Simulation summary

Compound; Space group; Functional; Remark; Result
Y2Cu12MgO16; Fm-3; r²SCAN+U; -; net magnetic moment 0.00 μB per formula unit
TiFe₃Co₂ intermetallic; No. 65; PBEsol; "doubtful; another spin order may be lower"; total magnetization 9.21 μB per formula unit